Calculated properties

[DFT-r2SCAN] Sc4CoRh3 [P4/mmm, no. 123]: energy above the hull (EAH) = 0.0 meV/atom, cohesive energy of the solid = 5.53 eV atom⁻¹, electronic density of states at the Fermi level N(EF) = 0.29 per eV per atom, unenhanced Sommerfeld coefficient γ = 5.44 mJ/(mol K²), calculated density = 6.97 g/cm³
[r2SCAN+rVV10] rock-salt EuTe [Fm-3m]: energy above the hull (EAH) = 0.0 meV/atom, cohesive energy of the solid = 4.42 eV atom⁻¹, electronic density of states at the Fermi level N(EF) = 0.20 per eV per atom, unenhanced Sommerfeld coefficient γ = 0.94 mJ/(mol K²), calculated density = 6.74 g/cm³, formation energy with SOC = -1.965 eV atom⁻¹ [experimental value: density 6.461 g/cm³, formation enthalpy -389.9 kJ/mol, or -2.021 eV/atom (rock-salt, 298 K)]
[DFT-r2SCAN] BaCuO2 [Cmcm]: heat capacity at 50 K and constant volume = 20.8 J/(mol K), heat capacity at 100 K and constant volume = 46.8 J/(mol K), heat capacity at 200 K and constant volume = 74.4 J/(mol K), heat capacity at 298 K and constant volume = 85.6 J/(mol K), heat capacity at 600 K and constant volume = 95.6 J/(mol K), heat capacity at 1000 K and constant volume = 98.4 J/(mol K)
[DFT-r2SCAN] Ba2Pd2Zn3 [C2/m, no. 12]: energy above the hull (EAH) = 20 meV/atom, cohesive energy of the solid = 2.87 eV atom⁻¹, electronic density of states at the Fermi level N(EF) = 0.46 per eV per atom, unenhanced Sommerfeld coefficient γ = 7.56 mJ/(mol K²), calculated density = 6.87 g/cm³